compound; symmetry; theory; formation enthalpy [eV atom⁻¹]; measured
LiSrGdS3; C2/m; r2SCAN meta-GGA; -2.2; -
FeCr2O4; Fd-3m; r2SCAN meta-GGA; -2.1; formation enthalpy = -1446 kJ/mol (298 K)
Ni3Pt; #44; r2SCAN meta-GGA; 0.0; -
CaZn2Al4; Cmmm; r2SCAN meta-GGA; -0.2; -
PtTeCl2; P21/m; r2SCAN+rVV10; -0.6; -
ordered Cs0.5Rb0.5HI2; #97; r2SCAN meta-GGA; -1.0; -
AsHo6P4; #63; r2SCAN meta-GGA; -1.7; -
AgS2Sc; #122; PET-MAD-S 1.6 (machine-learned potential); -1.3; -
U3Co7B2; P63/mmc; r2SCAN meta-GGA; -0.2; -
Ag3Pd3Te8; R-3m; r2SCAN+rVV10; -0.1; -
Ag3Zn2; #139; r2SCAN meta-GGA; 0.0; -
CrGeO4; #65; r2SCAN+U; -2.0; -
BiMoNaO8W; #82; r2SCAN meta-GGA; -2.1; -
B2Ge2Pt7; #65; r2SCAN meta-GGA; -0.3; -
B4Ni; #8; r2SCAN meta-GGA; 0.0; -
Nb2O9Sr3Ti; #164; GAM; -2.5; -